Calculated properties

formula & space group & system & method & intrinsic coherence length ξ0 (r²SCAN, SOC-corrected where applicable) [nm] & product λ⟨ω²⟩ of EPC constant and mean square phonon frequency in r2SCAN, with any SOC correction [meV²] \\
\hline
AlSi3Te6 & P312 & spin-orbit: if heavy & Eliashberg theory (on r²SCAN's linear response, with PBEsol's spin-orbit correction) & 119 & 143 \\